Calculated properties

TaN in I41md, holes
functional: HSE06 + SOC
largest ratio of power factor to scattering time at room temperature with a thermopower of at least 100 μV/K in magnitude: 3.4 ×10¹⁰ W/(m K² s)
largest ratio of power factor to scattering time at 600 K with a thermopower of at least 100 μV/K in magnitude: 9.8 ×10¹⁰ W/(m K² s)
largest ratio of power factor to scattering time at 900 K with a thermopower of at least 100 μV/K in magnitude: 26 ×10¹⁰ W/(m K² s)

Sr3ScTiO6 in R-3c
functional: r2SCANh
magnetization M: 0.00 μB per atom

barium tin boride BaSnB₁₂ in Fm3̄m, no. 225
functional: hybrid DFT (HSE06)
theoretical smallest direct band-gap energy E_g,dir: 0.85 eV
theoretical band gap with SOC: 0.86 eV
theoretical min. direct gap (incl. SOC): 0.86 eV

AcZnTaO5 in C2/c
functional: r2SCAN shifted to the HSE06 gap
direct absorption onset at α = 1 μm⁻¹: 5.46 eV
theoretical blueshift of the absorption onset from the bandgap: 0.29 eV
direct absorption onset at α = 10 μm⁻¹: 5.78 eV
coefficient of direct absorption for 589 nm light: 0.00 per μm
ideal PCE at 0.5 μm absorber thickness (direct transitions only): 0.0 %

Sc2ZrRh3Ge3 in Amm2
functional: DFT (r2SCAN)
reflectance dip wavelength: 550 nm
minimum reflectance of the dip: 46 %

La8As4Se3S in R-3m
functional: DFT (r2SCAN)
Drude plasma energy: 3.9 eV
Fermi velocity v_F (rms): 0.67 ×10⁶ m/s
N_↑(E_F) + N_↓(E_F): 0.38 per eV per atom
EPC constant λ: 0.25
electron–phonon transport coupling constant λ_tr: 0.29
phonon energy ħω where cumulative λ_tr(ω) reaches λ_tr/2: 14 meV

lanthanum scandium titanium sulfide La₂ScTiS₆ in P2₁/c, no. 14
functional: r2SCAN and HSE06
largest ω_LO among the polar modes: 407 cm⁻¹

zirconium oxide Zr₂O₃ in P4₂/nmc, no. 137
functional: DFT (r2SCAN)
enthalpy of formation: -3.38 eV/atom

PtSSe in C2/m, no. 12
functional: r2SCAN+rVV10 shifted to the HSE06 gap
long-wavelength index of refraction: 3.60
ion-clamped dielectric constant: 13.0
refractive index at a wavelength of 589 nm: 4.89
Δn(λ → ∞): 0.493
birefringence at 589 nm: 1.304
direct absorption onset at α = 1 μm⁻¹: 1.63 eV

ReSTe in F4̄3m, no. 216
functional: an optimally tuned hybrid (PBE-based)
short-range HFX fraction α_SR (tuned): 18.6 %
spatial spread of the Wannier orbital on which the hybrid functional is tuned: 3.60 Å²

Pt₂AuIn₄ intermetallic in R3̄m, no. 166
functional: DFT (r2SCAN)
optical absorption per unit volume of a small spherical particle in water between 400 and 700 nm: 20 μm²/μm³
optical absorption per unit volume of a small spherical particle in water between 700 and 1350 nm: 4.1 μm²/μm³

AgAuB₂S₄ in I4̄, no. 82
functional: DFT (r2SCAN)
electron effective mass m*: 0.31 m_e

URuGa intermetallic in P6̄2m, no. 189
functional: DFT (r2SCAN)
unscreened Drude plasma frequency ħω_p: 2.52 eV
lowest principal unscreened plasma frequency: 2.45 eV
ħω of the lowest plasmon: 15.65 eV
opaque-surface solar absorptance α_sol: 40 %
luminous transmittance of a 10 nm thick film: 17 %
hyperbolic bandwidth: 0.00 eV

strontium calcium lead telluride SrCa₂PbTe₄ in P2/m, no. 10
functional: DFT (r2SCAN)
remark: doubtful
electron effective mass m*: 0.40 m_e

TiMnGa₂ intermetallic in P4/mmm, no. 123
functional: DFT (r2SCAN)
intraband plasma frequency: 5.05 eV
root-mean-square Fermi velocity: 5.26 ×10⁵ m/s
figure of merit ρ_0λ: 10.6 ×10⁻¹⁶ Ω m²
smallest intraband plasma frequency: 4.79 eV
plasma frequency along the direction where it is highest: 5.17 eV
ρλ along the most favorable axis: 10.2 ×10⁻¹⁶ Ω m²

strontium gold scandium sulfide SrAuScS₃ in P2₁/m, no. 11
functional: DFT (r2SCAN)
C46: 12.3 GPa